DFT results

compound, symmetry, functional, isochoric heat capacity CV at T = 50 K [J/(mol K)], isochoric heat capacity CV at T = 100 K [J/(mol K)], isochoric heat capacity CV at T = 200 K [J/(mol K)], isochoric heat capacity CV at T = 298 K [J/(mol K)], isochoric heat capacity CV at T = 600 K [J/(mol K)], isochoric heat capacity CV at T = 1000 K [J/(mol K)]
K2LiVO4, C2/m, r2SCAN meta-GGA, 39.2, 83.2, 131.2, 156.0, 184.8, 193.6